Simulation summary

| crystal | symmetry | case | theory | remark | result |
|---|---|---|---|---|---|
| rhombohedral CsBe<sub>2</sub>(BO<sub>3</sub>)F<sub>2</sub> | R32 | - | r²SCAN | - | energy of formation -3.0 eV/atom |
| NiAgAl2 | Fm-3m | - | PBEsol | - | bulk modulus 142 GPa |
| monoclinic Cd<sub>2</sub>Sn<sub>2</sub>AsP<sub>3</sub> | C2 | temperature: 900, bands: hse06, doping: 19 | Boltzmann transport at a constant relaxation time (r2SCAN's bands fitted to HSE06's, with spin-orbit coupling) | - | Seebeck coefficient with 10¹⁹ electrons per cm³ at 900 K from the bands alone -147 μV/K; conductivity mass with 10¹⁹ electrons per cm³ at 900 K 0.12 mₑ; complexity factor with 10¹⁹ electrons per cm³ at 900 K 0.7; peak power factor with electrons at 900 K for 10 fs 5.1 μW/(cm K²); peak power factor with electrons at 900 K for 10 fs along the best axis 5.2 μW/(cm K²); ratio of the best axis's peak power factor with electrons at 900 K to the worst axis's at that doping 1.0 |
| A-type Pm<sub>2</sub>O<sub>3</sub> | - | - | r²SCAN | - | static permittivity 20 |
| BaSr2As2 | P-3m1 | interstitial As | r2SCAN+rVV10 with HSE06 band edges | - | zero phonon line (electron capture at charge 0) 1.07 eV; relaxation energy (electron capture at charge 0) 0.30 eV; mean phonon energy (electron capture at charge 0) 17 meV; lower bound on the Huang Rhys factor (electron capture at charge 0) 17.7; classical barrier to nonradiative capture (electron capture at charge 0) 0.50 eV; emission peak if radiative (electron capture at charge 0) 0.77 eV |
| melt-quenched amorphous Fe–Hf (89 at.% Fe and 11 at.% Hf) | - | - | r²SCAN | a learned potential made the glass | density 8.842 g/cm³; mean coordination 12.61; mean bond length 2.651 Å; formation energy 0.072 eV/atom |
| tetragonal ordered Na<sub>1.5</sub>Li<sub>0.5</sub>Se | P-4m2 | - | PBEsol | doubtful | hole mass (harmonic mean over directions) 0.719 m_e |
| Zn15Hf16GeO48 | R3 | (0001) surface | r²SCAN | may be polar | surface energy 1.4 J/m2 |
| tetragonal La<sub>5</sub>Si<sub>3</sub> | I4/mcm | - | revPBE | - | net moment 0.0 μB/atom |
| monoclinic InGa<sub>2</sub>BSb<sub>3</sub>P | Cm | at the lattice parameters of InGa<sub>2</sub>BAs<sub>3</sub>P | PBEsol | - | lowest optical phonon at the zone centre (negative if imaginary) -59.84 cm⁻¹ |
| In2Ti2O7 | C2/m | at 300 K | r²SCAN | - | lattice thermal conductivity 6.2 W/(m K); isotopically pure lattice thermal conductivity 6.2 W/(m K); lattice thermal conductivity in 100 nm grains 4.0 W/(m K); lattice thermal diffusivity 2.7 mm²/s; isochoric heat capacity 2.30 MJ/(m³ K); heat capacity weighted anharmonic linewidth percent of frequency 3.2 |
| trigonal Rb<sub>3</sub>Nb<sub>3</sub>O<sub>6</sub>(BO<sub>3</sub>)<sub>2</sub> | P31m | - | r²SCAN | - | electrons per atom (filled shells, Rb 4p) 6.0; band centre from the valence band top (filled shells, Rb 4p) -8.42 eV; electrons per atom (filled shells, Nb 4d) 2.6; band centre from the valence band top (filled shells, Nb 4d) -3.48 eV; electrons per atom (filled shells, B 2p) 1.1; band centre from the valence band top (filled shells, B 2p) -4.26 eV |